Task: estimate the r2SCAN result for B2 NiAl (Pm-3m).
Answer: unit cell volume 23.48 Å³ and number of atoms in the cell 2

Task: estimate the r2SCAN+rVV10 result for Ba2SnGeO6 (P4/mmm).
Answer: unit cell volume 129.6 Å³, number of atoms in the cell 10 and volume per atom 12.96 Å³

Q: What does r2SCAN+rVV10 give for CsAgC4Cl2 (P21/m)?
A: The unit cell volume (Z = 4) is 592.6 Å³.

Task: estimate the LDA result for B2Cl3I3 (Pm).
Answer: unit cell volume 241.9 Å³ and number of formula units Z 1

Q: What does PBEsol give for HfV3CN2 (Imm2)?
A: The unit cell volume (Z = 2) is 147.4 Å³ and the volume per atom is 10.53 Å³.

Q: What does r2SCAN give for Sc3Ti4N8 (C2/m)?
A: The unit cell volume is 322.8 Å³ and the number of formula units Z is 2.

Task: estimate the PET-OMAD-S (machine-learned potential) result for Al6P5As (P-4m2).
Answer: unit cell volume 250.1 Å³, number of formula units Z 1 and volume per atom 20.85 Å³

Q: What does r2SCAN give for ReTcO (P63mc)?
A: The unit cell volume (6 atoms) is 76.08 Å³ and the volume per atom is 12.68 Å³.

Task: estimate the LAK result for ZrAgIn2 (P4/mmm).
Answer: unit cell volume (4 atoms) 88.99 Å³

Q: What does r2SCAN+rVV10 give for AgCuO2 (C2/m)?
A: The unit cell volume is 92.80 Å³ and the number of atoms in the cell is 8.

Q: What does r2SCAN give for SnGeSi6 (P3m1)?
A: The unit cell volume is 176.6 Å³ and the number of formula units Z is 1.

Q: What does MACE-MPA-0 (machine-learned potential) give for CaCdSn (P-62m)?
A: The unit cell volume (Z = 3) is 239.8 Å³.

Task: estimate the r2SCAN result for CaLu2O4 (Pnma).
Answer: unit cell volume 367.6 Å³, number of formula units Z 4 and volume per atom 13.13 Å³

Q: What does PET-OMat-S (machine-learned potential) give for ErS (P63/mmc)?
A: The unit cell volume is 83.35 Å³, the number of atoms in the cell is 4 and the volume per atom is 20.84 Å³.

Task: estimate the r2SCAN result for NaCu9 (P4/nmm).
Answer: unit cell volume (20 atoms) 281.2 Å³

Task: estimate the HSE06 result for LiLaAg2P2 (P-3m1).
Answer: unit cell volume 112.7 Å³, number of formula units Z 1 and volume per atom 18.79 Å³

Q: What does PBE give for Ba7CaPb8O24 (Pm-3m)?
A: The unit cell volume is 650.7 Å³, the number of atoms in the cell is 40 and the volume per atom is 16.27 Å³.

Q: What does r2SCAN+U give for CaCo3Pd4O12 (Im-3)?
A: The unit cell volume (Z = 2) is 422.8 Å³.

Task: estimate the PBEsol result for In5N2P3 (Imm2).
Answer: unit cell volume 417.0 Å³ and number of formula units Z 2

Q: What does SevenNet-l3i5 (machine-learned potential) give for B2 TiRu (Pm-3m)?
A: The unit cell volume (Z = 1) is 29.34 Å³.

Task: estimate the HSE06 result for Rh3Cu6In2Sn (C2/m).
Answer: unit cell volume (Z = 2) 345.3 Å³ and volume per atom 14.39 Å³

Task: estimate the HSE06+D3 result for C4H4N8O2 (P21/c).
Answer: unit cell volume 364.5 Å³ and number of formula units Z 2

Task: estimate the PET-OMat-S (machine-learned potential) result for Sc2GaAlO6 (Cm).
Answer: unit cell volume 227.8 Å³ and number of formula units Z 2

Q: What does LDA give for LuNi2B2C (I4/mmm)?
A: The unit cell volume is 119.6 Å³ and the number of atoms in the cell is 12.